rhombohedral CaPt(BO3)2 (space group #148); DFT (r2SCAN) (remark: without LO-TO splitting); highest Γ-point phonon frequency 1283 cm-1
Ta2GaC MAX phase, Ag substitutional on Ta, 1 in 16; rev-vdW-DF2; density of states N(E) averaged over approximately EF ± 0.4 eV 0.358 states/eV per atom
rhombohedral La2Ni3Ge (space group #166); rSCAN; density of states N(E) averaged over approximately EF ± 0.2 eV 0.810 states/eV per atom
Mg2Co3CrS8 (space group R-3m); DFT (r2SCAN); maximum phonon frequency 431 cm-1; zone-center wavenumber νLO of the highest longitudinal mode 412 cm-1; centroid of the phonon DOS 271 cm-1; Debye temperature from the first moment of the phonon density of states 520 K; width of the widest forbidden frequency range between phonon bands 6 cm-1; ZPE 50.4 meV atom⁻¹
trigonal Rh4IrPt7 (space group #164); DFT (r2SCAN); unscreened Drude plasma frequency ħω_p 7.16 eV; lowest principal unscreened plasma frequency 6.57 eV; localized surface plasmon resonance quality factor −ε1/ε2 at 633 nm 1.2; solar absorptance αs (opaque) 17 %; luminous transmittance T_lum for a 10 nm thin film 14 %; width of the photon-energy range with hyperbolic dispersion 0.00 eV
tetragonal Sc2Rh5SiB2 (space group #127), neutral Si vacancy defect, Si-rich; DFT (r2SCAN); unrelaxed defect formation energy 2.75 eV; change in total magnetization 0.0 Bohr magnetons
rock-salt rubidium iodide (space group #225); r2SCAN+D3 (remark: of the electrons alone, at long wavelengths); optical index n 1.64; birefringence δ 0.000 [experiment: refractive index 1.608 (at 10000 nm)]
tetragonal Ti10GaSb5 (space group #97); DFT (r2SCAN); shear modulus 63.9 GPa; Young's modulus 164 GPa; lateral contraction ratio ν 0.28; volumetric mass density 6.64 g/cm³; hydrostatic bulk modulus 124 GPa; AU 0.31